RuSn₂Ba₄O₁₀ (space group I4/mmm), (001)-oriented surface
functional: DFT-r2SCAN
remark: on (001), O next to Ba, H to Ba and O
ΔE‡_diss(H₂O*, r²SCAN): 0.09 eV
r2SCAN transition-state energy for H₂O dissociation: -0.72 eV

MnBa₂S₃ (space group Cmcm)
functional: r2SCAN+rVV10
valence-band separation E_v1 − E_v2 within the VBM spin channel: 0.00 eV

ScIn(PO4)2 (space group I-4m2)
functional: DFT-r2SCAN
electron effective mass m*: 0.56 m_0

MnO₂ (manganese dioxide) (space group Pbcn)
functional: r2SCAN+U shifted to the HSE06 gap
zero-frequency electronic refractive index: 2.82
high-frequency dielectric constant: 7.98
refractive index at a wavelength of 589 nm: 3.14
long-wavelength Δn: 0.064
birefringence Δn at 589 nm: 0.081
optical absorption edge at 1 μm⁻¹ (direct transitions only): 2.66 eV
measured: MnO2 (phase not stated): refractive index 2.25 (at 589 nm)